Simulation summary

rhombohedral Al<sub>4</sub>C<sub>3</sub> by r2SCANh => ΔH<sub>f</sub> -0.2 eV atom⁻¹ [experiment: formation enthalpy = -209.2 kJ/mol (hexagonal, 298 K)]
In<sub>2</sub>Al<sub>5</sub>As<sub>7</sub> (R3m, rhombohedral) by PBEsol => lowest zone-center optical phonon frequency (negative if imaginary) 29.83 cm-1
cadmium(0001)/ruthenium dioxide (110) interface by r2SCAN+rVV10 => interfacial distance 1.42 Å
Ba<sub>8</sub>Pd<sub>2</sub>Pt (C2/m, monoclinic) by r²SCAN => elastic modulus c<sub>44</sub> 6.9 GPa, elastic modulus c<sub>55</sub> 9.6 GPa, elastic modulus c<sub>66</sub> 13.2 GPa, elastic modulus c<sub>15</sub> -3.9 GPa, elastic modulus c<sub>35</sub> 1.3 GPa
1T-PtS<sub>2</sub> (P-3m1, trigonal), electrons by r2SCAN + spin-orbit coupling (remark: The undoped crystal's own electrons and holes change the coefficient by 10 μV/K or more up to 10¹⁹ per cm³ at 900 K, and the second set's often at heavier doping and lower temperature too. Those values hang on the gap, and on giving electrons and holes the same relaxation time. r2SCAN usually makes a gap too narrow. HSE06 gives these bands a gap of 1.30 eV) => thermopower S with 1e+18 carriers/cm³ at 900 K -284 uV/K, thermopower S with 1e+19 carriers/cm³ at 900 K -532 uV/K, thermopower S with 1e+20 carriers/cm³ at 900 K -383 uV/K, thermopower S with 1e+21 carriers/cm³ at 900 K -201 uV/K
Li<sub>3</sub>SrPd (I4mm, tetragonal), (101) slab by r²SCAN => surface energy σ 0.5 J m⁻²
CoNi2InSb (P-6m2) by OFR2 => calculated E<sub>gap</sub> 0.0 eV
ErMg(110) on top of magnesium scandium sulfide (110) by r2SCAN+rVV10 (remark: this method failed a lab check: work of separation) => ideal work of separation 1.47 J m⁻²